Task: estimate the r2SCAN meta-GGA result for Rb3PO4·7H2O [P21].
Answer: unit cell volume (58 atoms) 622.3 Å³ and volume per atom 10.73 Å³